[HSE06] Ag2Br8RuTl (space group P2/m, no. 10): calculated smallest valence-to-conduction band separation at the same k-point = 1.02 eV